Computed values

BaMoTeO5F2 (space group P21/c) by HSE06 hybrid DFT -> theoretical minimum direct band gap 3.90 eV, theoretical band gap with SOC 3.89 eV
CsMnCl3·2H2O (space group Pcca, No. 54) by HSE06 hybrid DFT -> theoretical minimum direct band gap 5.56 eV
MgAcGeCl (space group R-3m, No. 166) by HSE06 hybrid DFT -> theoretical minimum direct band gap 1.66 eV, theoretical band gap with SOC 1.40 eV, theoretical smallest direct gap including spin–orbit coupling (SOC) 1.67 eV
SnBa2S4 (space group P2_1/m, No. 11) by HSE06 hybrid DFT -> theoretical minimum direct band gap 3.17 eV, theoretical band gap with SOC 3.16 eV, theoretical smallest direct gap including spin–orbit coupling (SOC) 3.16 eV
Si3B3O9N (space group R32) by r2SCAN meta-GGA -> theoretical minimum direct band gap 6.28 eV
LiAc4PtO8 (space group Cmmm) by HSE06 hybrid DFT -> theoretical minimum direct band gap 1.65 eV
SrAg2GeS4 (space group I-42m) by HSE06 hybrid DFT -> theoretical minimum direct band gap 1.99 eV, crystal density 4.60 g/cc, energy above the lowest-energy combination of other phases -18 meV atom⁻¹ [experiment: density 4.688 g/cm³ (tetragonal, calculated from X-ray cell)]
Ca10As6O24Se (space group P-3, No. 147) by HSE06 hybrid DFT -> theoretical minimum direct band gap 4.22 eV, theoretical band gap with SOC 4.10 eV
MgFeAlS4 (space group P3m1) by r2SCAN+rVV10 -> theoretical minimum direct band gap 0.76 eV
SnAlAgS4 (space group Imma, No. 74) by GW (G0W0@r2SCAN) -> theoretical minimum direct band gap 1.54 eV, Z_VBM 0.76, CBM quasiparticle weight Z 0.79, theoretical band gap with SOC 1.50 eV, theoretical smallest direct gap including spin–orbit coupling (SOC) 1.53 eV
FeBeSi (space group Fdd2) by r2SCAN meta-GGA -> theoretical minimum direct band gap 1.14 eV
V3LiCs2F12 (space group R-3, No. 148) by HSE06 hybrid DFT -> theoretical minimum direct band gap 3.32 eV
MgCeTeO6 (space group P-31c, No. 163) by HSE06 hybrid DFT -> theoretical minimum direct band gap 3.41 eV, theoretical band gap with SOC 3.26 eV, theoretical smallest direct gap including spin–orbit coupling (SOC) 3.31 eV
CrZnKF6 (space group P-31c, No. 163) by r2SCAN+U -> theoretical minimum direct band gap 4.22 eV
SrV3(BO3)4 (space group P1) by HSE06 hybrid DFT -> theoretical minimum direct band gap 1.03 eV
Fr2NaPbF6 (space group Fm-3m) by HSE06 hybrid DFT -> theoretical minimum direct band gap 1.52 eV, theoretical band gap with SOC 1.26 eV
BS2 (space group P2_1/c, No. 14) by HSE06 hybrid DFT -> theoretical minimum direct band gap 3.41 eV, theoretical band gap with SOC 3.26 eV
Co3NiMgO8 (space group R3m, No. 160) by HSE06 hybrid DFT -> theoretical minimum direct band gap 1.19 eV
Tb3In5S12 (space group P21/m) by HSE06 hybrid DFT (remark: 4f levels left out) -> theoretical minimum direct band gap 2.49 eV
K3EuAs2O8 (space group P2_1/m, No. 11) by r2SCAN meta-GGA -> theoretical minimum direct band gap 0.63 eV
alpha-N2O4 by r2SCAN+U+rVV10 -> theoretical minimum direct band gap 3.13 eV
C14H14O3P2S (space group P-1) by r2SCAN+rVV10 -> theoretical minimum direct band gap 3.47 eV
InAg2TlCl6 (space group R3, No. 146) by HSE06 hybrid DFT -> theoretical minimum direct band gap 3.58 eV, theoretical band gap with SOC 3.46 eV, theoretical smallest direct gap including spin–orbit coupling (SOC) 3.55 eV
CdGa4ON4 (space group R3m) by r2SCANh -> theoretical minimum direct band gap 1.41 eV, crystal density 6.50 g/cc, energy above the lowest-energy combination of other phases 48 meV atom⁻¹